Calculated properties

Ta2CrMnN2 (space group P4mm) by DFT-r2SCAN (remark: the magnetic order is undecided) => magnetic moment 0.00 μB per formula unit
ZnNdPO (space group R-3m) by DFT-PBEsol (remark: other calculations of this phase find no net moment) => net moment per formula unit 3.0 μB
PtPbTe (space group P2_13) by DFT-r2SCAN => net magnetic moment 0.00 μB/formula unit
CdNa7BC57 (space group P1) by DFT-PBEsol => total magnetic moment 0.00 μB/formula unit
Ga3Co9Nb5Ge2 (space group P-4) by DFT-r2SCAN => total magnetization per formula unit 9.00 μ_B
FeMn3 (space group Immm) by DFT-r2SCAN (remark: the magnetic order is undecided) => magnetic moment 0.00 μB/formula unit
NbO2(ClO2) (space group P21/m) by r²SCAN+rVV10 => magnetic moment 0.00 μB per formula unit
Cs2(SH)(SeH) (space group P42/m) by r²SCAN+rVV10 => magnetic moment 0.00 μB/formula unit
CoMoW (space group P3m1) by DFT (LDA) (remark: another spin order may be lower) => net magnetic moment 0.84 μB/formula unit
CrGeSe3 (space group R-3) by r²SCAN+rVV10 (remark: the magnetic order is undecided) => magnetic moment 3.0 μB/formula unit
Cu3Ti5 (space group P-4m2) by HISS (remark: another spin order may be lower) => net magnetisation 5.84 μB per formula unit
TiZr2HfSe8 (space group Pmm2) by rSCAN (remark: another spin order may be lower) => net moment 0.84 μB/formula unit
ScVBr6 (space group P-31m) by PBE+D3(BJ) (remark: another spin order may be lower) => total spin moment 2.0 μB/formula unit
V2Ag2Na3F13 (space group C2/m) by DFT-r2SCAN (remark: another spin order may be lower) => total magnetization per formula unit 2.0 μ_B
CoW2B2 (space group Immm) by DFT-r2SCAN => total spin moment 0.00 μB per formula unit
TiMnO2Br2 (space group Pmm2) by DFT (LDA) (remark: another spin order may be lower) => magnetic moment per formula unit 4.99 μB